First-principles data

At the r2SCAN+rVV10 level, tetragonal Cu2HgSiTe4 (103) covered by tetragonal Pa (110) shows a shortest interfacial contact distance of 2.66 Å and an interface dipole (ID) of -0.88 eV. At the r2SCAN+rVV10 level, cubic CaO (100) covered by orthorhombic TaB (010), fit 2 shows a shortest interfacial contact distance of 1.95 Å and an interface dipole (ID) of 2.47 eV. According to r2SCAN+rVV10, Fm-3m Cu(111) on Pnnm CaCl2(100) has a shortest interfacial contact distance of 2.41 Å and an interface dipole (ID) of -0.500 eV. At the r2SCAN+rVV10 level, tetragonal ZnGa2S4 (100) covered by cubic TbMg (100) shows a shortest interfacial contact distance of 2.52 Å and an interface dipole (ID) of -2.47 eV. At the r2SCAN+rVV10 level, trigonal Ge2Sb2Te5 (0001) covered by cubic ZrW2 (111) shows a shortest interfacial contact distance of 2.70 Å and an interface dipole (ID) of 0.498 eV. At the r2SCAN+rVV10 level, P21/m MoTe2(001) on R-3 ZnSnF6(01-12) shows a shortest interfacial contact distance of 2.90 Å and an interface dipole (ID) of -1.17 eV. According to r2SCAN+rVV10, orthorhombic Ag3PSe4 (010) covered by cubic Nb (110) has a shortest interfacial contact distance of 2.50 Å and an interface dipole (ID) of -0.537 eV. According to r2SCAN+rVV10, tetragonal BiOCl (001) covered by tetragonal MnPt (001) has a shortest interfacial contact distance of 2.60 Å. According to r2SCAN+rVV10, orthorhombic SrV2O6 (001) covered by trigonal GeO2 (10-11) has a shortest interfacial contact distance of 1.77 Å. At the r2SCAN+rVV10 level, orthorhombic AuSn4 (001) covered by tetragonal TaAs (001) shows a shortest interfacial contact distance of 2.82 Å. According to r2SCAN+rVV10, rhombohedral NaNO3 (0001) covered by SiO2 (101) [I-42d] has a shortest interfacial contact distance of 1.70 Å. According to r2SCAN+rVV10, cubic RbHgF3 (110) covered by cubic Nb (110) has a shortest interfacial contact distance of 2.19 Å and an interface dipole (ID) of -0.01 eV. At the r2SCAN+rVV10 level, trigonal HfS2 (0001) covered by cubic YAg (110) shows a shortest interfacial contact distance of 2.63 Å and an interface dipole (ID) of -1.80 eV. According to r2SCAN+rVV10, orthorhombic Tl2BeF4 (001) covered by cubic Pd (110) has a shortest interfacial contact distance of 2.29 Å and an interface dipole (ID) of 0.08 eV. At the r2SCAN+rVV10 level, cubic CsCl (110) covered by cubic HfN (100) shows a shortest interfacial contact distance of 2.89 Å and an interface dipole (ID) of 1.45 eV. At the r2SCAN+rVV10 level, tetragonal SnO2 (100) covered by trigonal SiO2 (10-10) shows a shortest interfacial contact distance of 1.66 Å. At the r2SCAN+rVV10 level, Fd-3m NdMg2(110) on F-43m BeS(110) shows a shortest interfacial contact distance of 2.63 Å and an interface dipole (ID) of -0.973 eV. At the r2SCAN+rVV10 level, cubic AlSb (110) covered by cubic PtSn2 (110) shows a shortest interfacial contact distance of 2.48 Å and an interface dipole (ID) of -0.23 eV. At the r2SCAN+rVV10 level, rhombohedral CdCN2 (01-12) covered by cubic Au (110) shows a shortest interfacial contact distance of 2.38 Å and an interface dipole (ID) of 0.768 eV. According to r2SCAN+rVV10, rhombohedral LaAlO3 (01-12) covered by tetragonal In2S3 (001) has a shortest interfacial contact distance of 2.04 Å. According to r2SCAN+rVV10, hexagonal AcBr3 (10-10) covered by trigonal PtTe2 (0001) has a shortest interfacial contact distance of 3.29 Å and an interface dipole (ID) of 0.00 eV. According to r2SCAN+rVV10, orthorhombic Cu2ZnSiS4 (110) covered by rhombohedral Pd20Te7 (10-11) has a shortest interfacial contact distance of 2.35 Å and an interface dipole (ID) of -0.0390 eV. According to r2SCAN+rVV10, rhombohedral GeSb2Te4 (0001) covered by hexagonal WC (10-11) has a shortest interfacial contact distance of 2.74 Å. According to r2SCAN+rVV10, tetragonal AlInP2 (001) [zincblende (100)] covered by cubic LaSb (100) has a shortest interfacial contact distance of 2.80 Å and an interface dipole (ID) of -0.65 eV.